Calculated properties

DFT-r2SCAN predicts that HfZr4Zn (space group P4/mmm) has a cell volume (6 atoms) of 129.9 Å³.